Calculated properties

derived from perturbation theory for the dielectric response (r2SCAN) gives NbS2ICl [P-1] an in-plane birefringence Δn of 0.222.